crystal; symmetry; theory; result
ScAl₄BN₆; P3m1; SevenNet-l3i5 (machine-learned potential); "unit cell volume 126.9 Å³; number of formula units Z 1"
indium monosulfide (InS); Pnnm; hybrid DFT (HSE06); unit cell volume (Z = 4) 204.3 Å³